First-principles data

r2SCAN meta-GGA run on ScOs5Al7 (space group I4mm) finished: cell volume (Z = 2) = 369.5 Å³
r2SCAN+rVV10 run on FIrS (space group R-3) finished: conventional cell volume (hexagonal axes) = 808.9 Å³, number of formula units Z = 18
DFT (PBEsol) run on In4STe3 (space group Pm) finished: volume of the unit cell = 229.1 Å³, number of formula units Z = 1
HSE06 hybrid DFT run on CCaN2 (space group R-3m) finished: unit-cell volume (hexagonal axes, Z = 3) = 175.3 Å³
DFT-LDA run on CsCu2Br3 (space group Cmcm) finished: conventional cell volume (24 atoms) = 632.8 Å³, volume per atom = 26.37 Å³
r2SCAN meta-GGA run on Ta3Co5B2 (space group P4/mbm) finished: cell volume = 230.2 Å³, number of formula units Z = 2, volume per atom = 11.51 Å³
r2SCAN meta-GGA run on Au2Ti3Zr3 (space group R32) finished: cell volume V (hexagonal axes) = 449.0 Å³, number of formula units Z = 3
HSE06+D3 run on delafossite AlCuO2 (space group R-3m) finished: unit cell volume (hexagonal axes) = 116.2 Å³, number of formula units Z = 3
WC run on MoSe2 (space group P4_2/mnm) finished: volume of the unit cell (Z = 2) = 125.3 Å³
DFT (PBEsol) run on O2Os (space group C2/m) finished: conventional cell volume (30 atoms) = 312.3 Å³
PET-OMat-S (machine-learned potential) run on Fe3CuN (space group Pm-3m) finished: unit-cell volume (Z = 1) = 54.35 Å³
r2SCAN meta-GGA run on rutile HfO2 finished: unit cell volume (6 atoms) = 75.36 Å³
MACE-MPA-0 (machine-learned potential) run on CGeTi2 MAX phase finished: volume of the unit cell (8 atoms) = 107.0 Å³, volume per atom = 13.37 Å³
r2SCAN meta-GGA run on AuBa4Pt (space group C2/m) finished: volume of the conventional unit cell = 578.3 Å³, number of formula units Z = 2
r2SCAN+rVV10 run on As2O3 (space group P21) finished: volume of the unit cell (Z = 2) = 175.9 Å³
r2SCAN meta-GGA run on CoGeTh (space group Pnma) finished: unit cell volume = 230.0 Å³, number of formula units Z = 4, volume per atom = 19.17 Å³
DFT (PBEsol) run on YAgSe2 (space group C2/m) finished: volume of the conventional unit cell (Z = 4) = 396.9 Å³, volume per atom = 24.81 Å³
r2SCAN+D3(BJ) run on SSeSn (space group P6_3mc) finished: cell volume V (Z = 2) = 148.2 Å³
optB86b-vdW run on Cl2Rb3 (space group R-3m) finished: cell volume V (hexagonal axes) = 667.2 Å³, number of formula units Z = 3
r2SCAN meta-GGA run on NiO (space group P3m1) finished: volume of the conventional unit cell (Z = 5) = 110.2 Å³
r2SCAN0 run on wurtzite SZn finished: unit cell volume (4 atoms) = 78.48 Å³
r2SCAN meta-GGA run on RhPtZn (space group Cm) finished: unit cell volume (12 atoms) = 169.8 Å³
r2SCAN+rVV10 run on cubic LaFeO3 (space group Pm-3m) finished: unit cell volume = 58.09 Å³, number of formula units Z = 1
r2SCAN meta-GGA run on Cr3Nb4Ru (space group Pmmm) finished: unit cell volume = 120.7 Å³, number of atoms in the cell = 8